Crystal	Symmetry	System	Theory	Remark	Result
ZrTiAgAu	P4mm	-	DFT-r2SCAN	-	ρλ along the worst axis 24.9 ×10⁻¹⁶ Ω m²
BaCrP2O7	P-1	-	r²SCAN+U	-	electron effective mass for density of states calculations 15 mₑ; effective density of states in the conduction band at room temperature 1.5e+21 per cm³; energy distance to the next-lowest conduction band with the same spin orientation 0.01 eV; effective mass of holes 25 mₑ; density-of-states mass md* for holes 14 mₑ; VB effective density of states at room temperature 1.3e+21 per cm³
tetragonal Ag2HgGeTe4	#82	-	r²SCAN+rVV10	without LO-TO splitting	highest Γ-point phonon frequency 212 cm⁻¹
rhombohedral Sr3Ni2Al7	#166	-	DFT-r2SCAN	-	Fermi-level density of states 0.52 per eV per atom
defect chalcopyrite ZnIn2Se4	-	-	PET-OMAD-S (machine-learned potential)	-	ΔEf -0.56 eV per atom
tetragonal Bi4Te2O9Br2	#99	-	r²SCAN+rVV10	-	me* 0.32 mₑ
monoclinic Na3TiCl6	#14	-	r²SCAN+U shifted to the HSE06 gap	-	refractive index n at 6° from [100] (λ = 589 nm) 1.75; b-axis refractive index at 589 nm 1.76; refractive index approximately perpendicular to (001) at a wavelength of 589 nm 1.77
tetragonal Ga4NP2As	#115	S_P defect, 1 in 8	DFT-HSE06	-	calculated maximum bandgap in the neighbourhood of the Fermi energy 0.939 eV; calculated highest occupied to lowest unoccupied eigenvalue gap 0.000 eV
orthorhombic ordered Mg0.4Cd0.2Zn0.4Se	#44	mobile holes (h⁺)	HSE06 + spin-orbit coupling	-	S at carrier concentration 1e+18 cm⁻³ and T = 300 K 500 uV/K; S at carrier concentration 1e+19 cm⁻³ and T = 300 K 303 uV/K; S at carrier concentration 1e+20 cm⁻³ and T = 300 K 118 uV/K; S at carrier concentration 1e+21 cm⁻³ and T = 300 K 34 uV/K
BaCoN3	C2/m	-	r²SCAN and HSE06	-	high-frequency relative permittivity 5.79; lattice contribution to the static dielectric constant 5.03; n 2.41; birefringence 1.249; R (below Eg) 0.170; electronic dipole polarizability 13.8 Å³ per formula unit
tetragonal TiCo2Pd	#123	-	DFT-r2SCAN	-	shear modulus G 96.4 GPa; Young's modulus (Y) 245 GPa; Poisson's ratio ν 0.27; theoretical density 8.79 g/cm^3; K 176 GPa; universal anisotropy factor AU 0.73
rhombohedral Y4Ag3In	#166	-	DFT-r2SCAN	-	Y–Ag nearest-neighbor distance 3.09 angstrom; Y–In nearest-neighbor distance 3.20 angstrom
orthorhombic FrCeAuS3	#63	-	r²SCAN + spin-orbit coupling	-	valence-band spin-splitting energy 0.00 meV; spin-splitting parameter α of the valence band 0.00 eV Å; energy separation of the spin-split conduction bands 0.00 meV; linear spin-splitting coefficient of the conduction band 0.00 eV Å
perovskite-type YRh3B	-	-	r²SCAN + spin-orbit coupling	-	Rh orbital magnetic moment (spin quantization axis along a) 0.007 Bohr magnetons
Ba4SbPO	I4mm	-	r²SCAN+rVV10	-	Ba–O nearest-neighbor distance 2.55 angstrom; Ba–P nearest-neighbor distance 3.20 angstrom; Ba–Sb nearest-neighbor distance 3.51 angstrom
PtSnTe	Pca21	F on Te's site, in the growth that favours it most	r²SCAN with HSE06 band edges	further charges may be stable	formation energy ΔEf with the Fermi level at the center of the bandgap 1.18 eV
triclinic C18H28Cl2F10P2Pd	#2	-	r²SCAN+rVV10	-	electron effective mass for density of states calculations 16 mₑ; effective density of states in the conduction band at room temperature 1.6e+21 per cm³; energy difference between the first and second conduction bands 0.89 eV; density-of-states mass md* for holes 20 mₑ; VB effective density of states at room temperature 2.3e+21 per cm³; valence-band separation Ev1 − Ev2 0.27 eV
hexagonal Nb3S4	#176	-	DFT-r2SCAN	-	one-dimensional rms displacement of Nb atoms at 298 K 0.073 angstrom; one-dimensional rms displacement of S atoms at 298 K 0.075 angstrom
monoclinic Mo2CrPd8	#12	-	DFT-r2SCAN	-	Mo 4d electron count per atom (filled states) 5.1; molybdenum 4d band centre (filled states only, Fermi level at zero) -2.62 eV; Cr 3d electron count per atom (filled states) 4.8; chromium 3d band centre (filled states only, Fermi level at zero) -1.72 eV; Pd 4d electron count per atom (filled states) 9.2; palladium 4d band centre (filled states only, Fermi level at zero) -3.10 eV
cubic Cs2MnFe(CN)6	#225	-	DFT-r2SCAN	-	asymmetry parameter of the electric field gradient at N 0.00; abs(CQ) for N 2.85 MHz; position of the highest-frequency peak in the nitrogen NQR spectrum 2.14 MHz
orthorhombic LiNiCr(PO4)2	#51	-	r²SCAN+U	-	shear modulus G 80 GPa; Young's modulus (Y) 199 GPa
cubic GdYAgIn	#216	-	DFT-r2SCAN	-	Im ε_inter at ħω = 0.5 eV 53; Im ε_inter at ħω = 0.75 eV 56; Im ε_inter at ħω = 1 eV 24; Im ε_inter at ħω = 1.25 eV 19; Im ε_inter at ħω = 1.5 eV 22; Im ε_inter at ħω = 2 eV 15
MnMoN2	Pbcm	(001) surface	DFT-r2SCAN	-	E_vac − EF 3.66 eV
monoclinic AgMo2(PO4)3 (100)	#15	-	r²SCAN+rVV10	-	E_vac − EF 5.84 eV